Ag1 Cu1 Ga2 O4 [P-6m2, no. 187] by r²SCAN -> max. thickness-shear k² 0.0 %, maximum e<sub>31</sub>,f of a clamped film 0.01 C m⁻², (e<sub>31</sub>,f²/ε)_max 0 GPa
Cd1 Se2 Zn1 [P-4m2, no. 115] by r²SCAN+rVV10 and r²SCAN -> max. thickness-shear k² 1.2 %, maximum e<sub>31</sub>,f of a clamped film 0.18 C m⁻², (e<sub>31</sub>,f²/ε)_max 0.4 GPa
Ge3 Se4 Sr1 [Pm, no. 6] by r²SCAN+rVV10 and r²SCAN -> max. thickness-shear k² 4.1 %, maximum e<sub>31</sub>,f of a clamped film 0.62 C m⁻², (e<sub>31</sub>,f²/ε)_max 1.7 GPa